Computed values

Formula  Space group  Theory  Remark  Result
tetragonal Ge1 N2 Sr1  I-42d  r2SCAN meta-GGA  -  total magnetic moment 0.00 μB/formula unit
monoclinic Al1 Bi8 Ca8 Se32 Y7  Cm  r2SCAN meta-GGA  -  net magnetic moment per f.u. 0.00 μ_B
orthorhombic Fe1 Pd1 Pt6  Pmm2  OFR2  another spin order may be lower  total magnetic moment 4.53 μB per formula unit
Ti4MnN2  Cmcm  r2SCAN meta-GGA  -  net moment 0.00 μB/formula unit
rhombohedral Ga3 O6 V1  R-3  r2SCAN+U  -  total spin moment 0.00 μB/formula unit
BaPbBi4Nb4O18  Amm2  r2SCAN meta-GGA  -  net magnetic moment per f.u. 0.00 μ_B
cubic Ge3 N4  P-43m  r2SCAN meta-GGA  -  magnetic moment 0.00 μB per formula unit
monoclinic Au1 C3 N3 Ni1  C2/m  r2SCAN meta-GGA  -  net magnetic moment 0.00 μB per formula unit
monoclinic Cu5 I6 Li1  C2  r2SCAN+rVV10  -  magnetic moment per formula unit 0.00 μB
tetragonal Bi1 Ni2 Sc4 Zr1  I4/mcm  r2SCAN meta-GGA  the magnetic order is undecided  net magnetic moment 0.33 μB per formula unit
Pr2Co2O7  Fd-3m  r2SCAN+U  4f moments left out  magnetic moment per formula unit 0.00 μB
orthorhombic Pt₃Si  -  DFT (PBEsol)  -  magnetic moment 0.00 μB/formula unit
trigonal Ag3 Mn2 Na2 O6  P-31m  PBE+U  another spin order may be lower  total spin moment 6.99 μB per formula unit
orthorhombic Cs1 O6 S1 V1  Pbcm  r2SCAN meta-GGA  -  total spin moment per formula unit 0.00 μB
tetragonal Ga3 Ir1 Ni12  P4/mmm  BEEF-vdW  another spin order may be lower  total magnetic moment 3.60 μB per formula unit
monoclinic C2 N2 Ni1 S2  C2/m  rVV10  other calculations of this phase find no net moment  magnetic moment 2.00 μB per formula unit